{"compound": "Cu3BS4", "space_group": "I-42m", "method": "r²SCAN", "magnetic moment per formula unit [μB]": 0.00}
{"compound": "V3Al", "space_group": "Pm-3m", "method": "r²SCAN", "magnetic moment per formula unit [μB]": 1.29}
{"compound": "ThCo2Sn", "space_group": "Fm-3m", "method": "r²SCAN", "magnetic moment per formula unit [μB]": 2.1}
{"compound": "trifluorosilane", "space_group": "R3m", "method": "optB86b-vdW", "magnetic moment per formula unit [μB]": 0.00}
{"compound": "NaAu2", "space_group": "Fd-3m", "method": "GGA-PBEsol", "magnetic moment per formula unit [μB]": 0.00}
{"compound": "Li2Y14IrO14I19", "space_group": "P-1", "method": "r²SCAN", "magnetic moment per formula unit [μB]": 0.00}
{"compound": "ZnGa2SnN4", "space_group": "I-42m", "method": "r²SCAN", "magnetic moment per formula unit [μB]": 0.00}
{"compound": "BaZn3(NH2)3ClF4", "space_group": "P1", "method": "r²SCAN", "magnetic moment per formula unit [μB]": 0.00}
{"compound": "FeNi", "space_group": "R-3m", "method": "GGA-PBEsol", "magnetic moment per formula unit [μB]": 3.07}
{"compound": "Sn(NH2)Br", "space_group": "Immm", "method": "optB86b-vdW", "magnetic moment per formula unit [μB]": 0.00}
{"compound": "Fe4Pt4Pd2Mn5Ni", "space_group": "P2/m", "method": "HSE", "remark": "not the ground state", "magnetic moment per formula unit [μB]": 36.52}
{"compound": "UReO6", "space_group": "P-3", "method": "r²SCAN", "magnetic moment per formula unit [μB]": 0.00}
{"compound": "Cd3Te2S", "space_group": "P3m1", "method": "HSE", "magnetic moment per formula unit [μB]": 0.00}
{"compound": "Mg3V2O5", "space_group": "Immm", "method": "r2SCAN+U", "magnetic moment per formula unit [μB]": 0.00}
{"compound": "AuSbS3", "space_group": "Pbcm", "method": "r2SCAN+rVV10", "magnetic moment per formula unit [μB]": 0.00}
{"compound": "W2MoMnB4", "space_group": "Pmm2", "method": "r²SCAN", "magnetic moment per formula unit [μB]": 2.66}
{"compound": "Hf2Ti3BN4", "space_group": "C2/m", "method": "r²SCAN", "magnetic moment per formula unit [μB]": 0.00}
{"compound": "Sr2NiPd", "space_group": "P63/mmc", "method": "r²SCAN", "magnetic moment per formula unit [μB]": 0.29}
{"compound": "Rb2YHfO3N", "space_group": "Cmce", "method": "r2SCAN+rVV10", "magnetic moment per formula unit [μB]": 0.00}
{"compound": "Co6TiSiGe5", "space_group": "P6mm", "method": "GGA-PBE", "magnetic moment per formula unit [μB]": 0.00}
{"compound": "NdMnIr3B", "space_group": "P6/mmm", "method": "r²SCAN", "remark": "4f moments left out", "magnetic moment per formula unit [μB]": 0.00}
{"compound": "NiMnO2", "space_group": "Fd-3m", "method": "r²SCAN", "magnetic moment per formula unit [μB]": 0.00}
{"compound": "CsCl-type YIr", "method": "GGA-PBE", "magnetic moment per formula unit [μB]": 0.00}
{"compound": "Ca16N8IF7", "space_group": "P-1", "method": "HSE", "magnetic moment per formula unit [μB]": 0.00}